## C2 Ca11 N10 [P42/mnm]
r2SCAN results
isochoric heat capacity (50 K): 69 J/(mol K)
isochoric heat capacity (100 K): 214 J/(mol K)
isochoric heat capacity (200 K): 386 J/(mol K)
isochoric heat capacity (298 K): 458 J/(mol K)
isochoric heat capacity (600 K): 527 J/(mol K)
isochoric heat capacity (1000 K): 552 J/(mol K)

## potassium sodium indium chloride K2NaInCl6 [P21/c]
r²SCAN+rVV10 results
isochoric heat capacity (50 K): 96 J/(mol K)
isochoric heat capacity (100 K): 176 J/(mol K)
isochoric heat capacity (200 K): 225 J/(mol K)
isochoric heat capacity (298 K): 238 J/(mol K)
isochoric heat capacity (600 K): 246 J/(mol K)
isochoric heat capacity (1000 K): 248 J/(mol K)

## magnesium tantalum oxide MgTa2O6 [P321]
r2SCAN results
isochoric heat capacity (50 K): 18.9 J/(mol K)
isochoric heat capacity (100 K): 56.7 J/(mol K)
isochoric heat capacity (200 K): 126.0 J/(mol K)
isochoric heat capacity (298 K): 164.7 J/(mol K)
isochoric heat capacity (600 K): 205.2 J/(mol K)
isochoric heat capacity (1000 K): 216.9 J/(mol K)

## strontium aluminum arsenide Sr3Al2As4 [C2/c]
r²SCAN+rVV10 results
isochoric heat capacity (50 K): 74.7 J/(mol K)
isochoric heat capacity (100 K): 145.8 J/(mol K)
isochoric heat capacity (200 K): 195.3 J/(mol K)
isochoric heat capacity (298 K): 210.6 J/(mol K)
isochoric heat capacity (600 K): 220.5 J/(mol K)
isochoric heat capacity (1000 K): 223.2 J/(mol K)

## potassium technetium iodide K2TcI6 [P21/c]
r²SCAN+rVV10 results
isochoric heat capacity (50 K): 138.6 J/(mol K)
isochoric heat capacity (100 K): 192.6 J/(mol K)
isochoric heat capacity (200 K): 215.1 J/(mol K)
isochoric heat capacity (298 K): 220.5 J/(mol K)
isochoric heat capacity (600 K): 223.2 J/(mol K)
isochoric heat capacity (1000 K): 224.1 J/(mol K)

## FeB-type YPt [Pnma]
r2SCAN results
isochoric heat capacity (50 K): 23.8 J/(mol K)
isochoric heat capacity (100 K): 39.8 J/(mol K)
isochoric heat capacity (200 K): 47.0 J/(mol K)
isochoric heat capacity (298 K): 48.6 J/(mol K)
isochoric heat capacity (600 K): 49.6 J/(mol K)
isochoric heat capacity (1000 K): 49.8 J/(mol K)

## Cu(BF4)F [C2/c]
r2SCAN results
isochoric heat capacity (50 K): 33.6 J/(mol K)
isochoric heat capacity (100 K): 65.1 J/(mol K)
isochoric heat capacity (200 K): 102.9 J/(mol K)
isochoric heat capacity (298 K): 125.3 J/(mol K)
isochoric heat capacity (600 K): 156.1 J/(mol K)
isochoric heat capacity (1000 K): 167.3 J/(mol K)

## Cr1 O6 Te1 Zn1 [P-31c]
r2SCAN results
isochoric heat capacity (50 K): 21.6 J/(mol K)
isochoric heat capacity (100 K): 59.4 J/(mol K)
isochoric heat capacity (200 K): 123.3 J/(mol K)
isochoric heat capacity (298 K): 162.9 J/(mol K)
isochoric heat capacity (600 K): 205.2 J/(mol K)
isochoric heat capacity (1000 K): 216.9 J/(mol K)

## Cu2MgSiTeSe3 [Cm]
r2SCAN results
isochoric heat capacity (50 K): 67.2 J/(mol K)
isochoric heat capacity (100 K): 125.6 J/(mol K)
isochoric heat capacity (200 K): 171.2 J/(mol K)
isochoric heat capacity (298 K): 185.6 J/(mol K)
isochoric heat capacity (600 K): 196.0 J/(mol K)
isochoric heat capacity (1000 K): 198.4 J/(mol K)

## As2 O7 V1 [P21]
r²SCAN+U results
isochoric heat capacity (50 K): 27 J/(mol K)
isochoric heat capacity (100 K): 71 J/(mol K)
isochoric heat capacity (200 K): 137 J/(mol K)
isochoric heat capacity (298 K): 176 J/(mol K)
isochoric heat capacity (600 K): 224 J/(mol K)
isochoric heat capacity (1000 K): 239 J/(mol K)

## Li2SeO4·H2O [P21]
r2SCAN results
isochoric heat capacity (50 K): 30 J/(mol K)
isochoric heat capacity (100 K): 66 J/(mol K)
isochoric heat capacity (200 K): 123 J/(mol K)
isochoric heat capacity (298 K): 159 J/(mol K)
isochoric heat capacity (600 K): 204 J/(mol K)
isochoric heat capacity (1000 K): 223 J/(mol K)

## lanthanum indium sulfide LaInS3 [Pnma]
r2SCAN results
isochoric heat capacity (50 K): 35.0 J/(mol K)
isochoric heat capacity (100 K): 75.5 J/(mol K)
isochoric heat capacity (200 K): 107.5 J/(mol K)
isochoric heat capacity (298 K): 116.0 J/(mol K)
isochoric heat capacity (600 K): 122.5 J/(mol K)
isochoric heat capacity (1000 K): 124.0 J/(mol K)

## SbSeI [Pnma]
r²SCAN+rVV10 results
isochoric heat capacity (50 K): 40.2 J/(mol K)
isochoric heat capacity (100 K): 60.6 J/(mol K)
isochoric heat capacity (200 K): 70.5 J/(mol K)
isochoric heat capacity (298 K): 72.9 J/(mol K)
isochoric heat capacity (600 K): 74.4 J/(mol K)
isochoric heat capacity (1000 K): 74.7 J/(mol K)

## CdGaAsS [R3m]
r2SCAN results
isochoric heat capacity (50 K): 30.8 J/(mol K)
isochoric heat capacity (100 K): 59.6 J/(mol K)
isochoric heat capacity (200 K): 85.2 J/(mol K)
isochoric heat capacity (298 K): 92.4 J/(mol K)
isochoric heat capacity (600 K): 98.0 J/(mol K)
isochoric heat capacity (1000 K): 99.2 J/(mol K)

## thallium thorium fluoride Tl3ThF7 [Cmcm]
r2SCAN results
isochoric heat capacity (50 K): 107 J/(mol K)
isochoric heat capacity (100 K): 177 J/(mol K)
isochoric heat capacity (200 K): 236 J/(mol K)
isochoric heat capacity (298 K): 255 J/(mol K)
isochoric heat capacity (600 K): 270 J/(mol K)
isochoric heat capacity (1000 K): 273 J/(mol K)

## Ag1 In1 Sb1 Se4 [Imma]
r²SCAN+rVV10 results
isochoric heat capacity (50 K): 81.2 J/(mol K)
isochoric heat capacity (100 K): 135.1 J/(mol K)
isochoric heat capacity (200 K): 162.4 J/(mol K)
isochoric heat capacity (298 K): 169.4 J/(mol K)
isochoric heat capacity (600 K): 172.9 J/(mol K)
isochoric heat capacity (1000 K): 174.3 J/(mol K)